Calculated properties

| formula | space group | functional | result |
|---|---|---|---|
| brookite O₂Ti | Pbca | r2SCAN+SOC | volume of the unit cell 257.3 Å³; number of formula units Z 8 |
| AcHfNpO₆ | P3̄1c | r2SCAN+U | unit cell volume 290.0 Å³; number of atoms in the cell 18 |
| LaMg2Pd | Cmcm | DFT (r2SCAN) | volume of the unit cell (16 atoms) 380.5 Å³ |
| HfNiRhSn | F4̄3m | SevenNet-0 (machine-learned potential) | unit-cell volume (Z = 4) 264.3 Å³; volume per atom 16.52 Å³ |
| IrMgPtTi | I4̄m2 | SevenNet-l3i5 (machine-learned potential) | unit-cell volume 122.7 Å³; number of atoms in the cell 8 |
| Cd₂SeTe₃Zn₂ | Cm | DFT (r2SCAN) | unit cell volume 482.2 Å³; number of formula units Z 2; volume per atom 30.14 Å³ |
| LiNaSe | F4̄3m | DFT (r2SCAN) | cell volume V 266.9 Å³; number of formula units Z 4 |
| Cs2PtI6 | Fm-3m | BLYP | unit cell volume (Z = 4) 1653 Å³ |
| PdTeSe | P3m1 | optB88-vdW | unit cell volume 70.26 Å³; number of atoms in the cell 3 |
| Hf₂S₃Se₃Zr | Cm | r2SCAN+D3(BJ) | cell volume V 430.7 Å³; number of atoms in the cell 18 |
| BiITe | P3m1 | PBE+D3(BJ) | volume of the unit cell 111.5 Å³; number of formula units Z 1 |
| CuLa₂O₄ | Cmce | DFT (r2SCAN) | unit-cell volume (28 atoms) 381.1 Å³ |